rev-vdW-DF2 gives TiSTe [P3m1, No. 156] a unit cell volume of 208.1 Å³ and a number of formula units Z of 3.
r2SCAN+rVV10 gives TaNbMo [Fmm2, No. 42] a volume of the conventional unit cell (Z = 4) of 204.1 Å³.